| formula | space group | system | method | Sommerfeld coefficient [mJ/(mol K²)] |
|---|---|---|---|---|
| MoNi9As2 | P4/mmm, no. 123 | (110) plane strained biaxially by +1.2% | PBEsol+DMFT | 54.41 |
| CoNiAl6 | R3m | (11-20) surface, 4.1 Å film | PBEsol+DMFT | 71.832 |
| ZrTiSe2Te2 | P3m1, no. 156 | at p = 1.5 GPa | PBEsol+DMFT | 4.710 |
| Co4AsP3Se4 | Cm, no. 8 | - | PBEsol+DMFT | 1.96 |